Simulation summary

BaMg2S3 in P-3m1 by r²SCAN => calculated VBM–CBM gap 2.04 eV
Zr3Pd4As4 in Pm by r²SCAN => K0 134 GPa
C20H39N5O7 in P1 by HSE06 => calculated smallest direct gap 5.92 eV, calculated SOC-corrected band gap 5.92 eV
FeCo2Ga in Fm-3m, +2.4% biaxial strain in the (001) plane by PBEsol+DMFT => largest lasting magnetic moment of any d shell in the paramagnetic regime 2.587 μ_B, largest unscreened (instantaneous) d-shell local moment 2.790 μ_B